Formula	Symmetry	Functional	Remark	Result
cubic NaSrRhH₆	F4̄3m, no. 216	DFT (r2SCAN)	-	E_above_hull 0.0 meV per atom; E_coh per atom 3.06 eV/atom; theoretical density 3.55 g/cm3
monoclinic K₂DyHoO₄	P2/m, no. 10	DFT (r2SCAN)	4f levels left out	E_above_hull 0.0 meV per atom; theoretical density 6.14 g/cm3
LiPbYF6	P-31c	DFT (r2SCAN)	-	E_above_hull 116 meV per atom; E_coh per atom 4.99 eV/atom; theoretical density 4.97 g/cm3; formation enthalpy with spin-orbit coupling -3.411 eV/atom
orthorhombic NaNd₂CuS₄	Cmcm, no. 63	DFT (r2SCAN)	4f levels left out	E_above_hull 31 meV per atom; theoretical density 4.43 g/cm3
cubic YbIrF₆	Fm3̄m, no. 225	DFT (r2SCAN)	-	E_above_hull 60 meV per atom; E_coh per atom 4.58 eV/atom; theoretical density 5.61 g/cm3; formation enthalpy with spin-orbit coupling -2.809 eV/atom
Cu2OF2	Fddd	DFT (r2SCAN)	-	E_above_hull 70 meV per atom; E_coh per atom 3.82 eV/atom; theoretical density 4.12 g/cm3
CuPdO3	P-1	r2SCAN+U	-	E_above_hull 25 meV per atom; theoretical density 6.87 g/cm3
CuC3NH4I	P-1	r2SCAN+rVV10	-	E_above_hull 189 meV per atom; E_coh per atom 4.40 eV/atom; theoretical density 3.30 g/cm3; formation enthalpy with spin-orbit coupling -0.108 eV/atom